Computed values

Task: estimate the r2SCAN+rVV10 result for CH3EuO7S in P41.
Answer: total magnetic moment per atom 0.46 μ_B/atom

Task: estimate the DFT (r2SCAN) result for tetragonal Nb2MoCo in P4/mmm, tetragonal (remark: without LO-TO splitting).
Answer: highest Γ-point phonon frequency 254 cm^-1

Task: estimate the AM05 result for orthorhombic Ti6NbV2Zn3 in Cmmm, orthorhombic.
Answer: density of states within about 0.4 eV of the Fermi energy 1.329 states/eV per atom

Q: What does HSE06 + spin-orbit coupling give for electrons in Sr2SeS in P4/mmm?
A: The thermopower at 900 K for a doping level of 1e+18 cm⁻³ is -633 μV/K, the thermopower at 900 K for a doping level of 1e+19 cm⁻³ is -435 μV/K, the thermopower at 900 K for a doping level of 1e+20 cm⁻³ is -242 μV/K and the thermopower at 900 K for a doping level of 1e+21 cm⁻³ is -86 μV/K.

Task: estimate the r2SCAN with HSE06 band edges result for Li_Zn in hexagonal La3ZnAlS7 in P63, hexagonal (in the growth that favours it most) (remark: further charges may be stable).
Answer: defect formation energy of the +1 charge state for EF at the valence band edge 0.78 eV and defect formation energy of the -1 charge state for EF at the valence band edge 1.61 eV

Q: What does DFT (r2SCAN) give for the 99Ru Mössbauer spectrum of tetragonal RuCuAl2 in P4/mmm, tetragonal?
A: The Ru isomer shift δ (vs. Ru metal) is -0.40 mm/s, the nuclear quadrupole coupling constant of ruthenium is 0.29 mm/s, the EFG Vzz (Ru) is 3.73 ×10²¹ V/m² and the electric field gradient asymmetry η at the ruthenium nucleus is 0.00.

Task: estimate the DFT-LDA result for tetragonal La2Sb (101) in P4/nmm, tetragonal (8.2 Å film) (remark: doubtful: it includes the strain energy of another functional's geometry).
Answer: surface energy 1.06 J/m^2

Task: estimate the DFT (r2SCAN) result for Zr2ZnIn3 in Cmmm.
Answer: G 56.1 GPa, tensile modulus 141 GPa, ν 0.25, density 7.87 g cm⁻³, hydrostatic bulk modulus 94.9 GPa and elastic anisotropy (universal index) 0.27

Q: What does DFT (r2SCAN) give for PrNiGa in Pnma?
A: The mean net atomic charge of Pr from Bader analysis is 1.28 e, the mean net atomic charge of Ni from Bader analysis is -0.79 e and the mean net atomic charge of Ga from Bader analysis is -0.49 e.

Task: estimate the DFT (r2SCAN) result for Cu2ZnTiS4 in I-42m (remark: doubtful).
Answer: hole eff. mass (directional harmonic avg.) 2.535 m_0

Q: What does DFT (r2SCAN) give for tetragonal Ta2RuPtSn2 in I-42d, tetragonal?
A: The centroid of the Ta-projected phonon DOS is 138 cm^-1, the centroid of the Ru-projected phonon DOS is 207 cm^-1, the centroid of the Pt-projected phonon DOS is 134 cm^-1 and the centroid of the Sn-projected phonon DOS is 160 cm^-1.

Task: estimate the hybrid DFT (HSE06) result for monoclinic Ag2Al in P21/m, monoclinic.
Answer: wavenumber of the lowest-lying optical phonon at the Brillouin zone centre (negative if imaginary) 57.85 cm^-1

Task: estimate the r2SCAN with HSE06 band edges result for V_Cd in tetragonal ordered Cd0.5Zn0.5S in P-4m2, tetragonal (remark: further charges may be stable).
Answer: unpaired-electron count n_unp at a net charge of +2 0.00, unpaired-electron count n_unp at a net charge of 0 0.00, unpaired-electron count n_unp at a net charge of -1 1 and unpaired-electron count n_unp at a net charge of -2 0.00

Q: What does DFT-LDA give for tetragonal BaPd3Ga4 in P4/mmm, tetragonal?
A: The density of states within about 0.4 eV of the Fermi energy is 0.458 states/eV per atom.

Task: estimate the SevenNet-0 (machine-learned potential) result for rhombohedral KScC2O6 in R-3, rhombohedral.
Answer: bulk modulus B 42 GPa

Task: estimate the DFT (r2SCAN) result for tetragonal AcMn2P2 in I4/mmm, tetragonal.
Answer: bulk modulus B 76 GPa